Compound; Symmetry; Method; Remark; Compression modulus [GPa]
tetragonal AlIr2HfSr; I-4m2, #119; PET-MAD-S 1.6 (machine-learned potential); -; 112
tetragonal AlFeMn; P4/nmm, #129; r2SCAN; -; 107
monoclinic Pt2RhGe4; C2/m, #12; r2SCAN; -; 142
ScNb2Al3; Cmmm; r2SCAN; -; 123
monoclinic CdHgAs2P2; C2, #5; r2SCAN+rVV10; -; 47
cubic sodium molybdate; -; r2SCAN; -; 60
rhombohedral Fe4Ti3Mg; R-3m, #166; r2SCAN; doubtful; 104
Hg7In; Fm-3m; HSE06; -; 14